First-principles data

Calculations on CaFe2Si2N (space group I4/mmm) with r2SCAN meta-GGA yield a unit-cell volume of 166.9 Å³ and a number of atoms in the cell of 12.
With vdW-DF2, we obtain for K2CaSnS4 (space group P2/m) a unit-cell volume of 220.3 Å³, a number of atoms in the cell of 8 and a volume per atom of 27.53 Å³.